According to r²SCAN+rVV10, Ti2N(101) (anti-rutile structure) covered by Cr(110) has a work of separation of 3.21 J/m², a work of adhesion (limited to the metal's work of cohesion) of 3.21 J/m², an equilibrium contact angle of 88.6 degrees and a metal–substrate distance of 1.96 Å.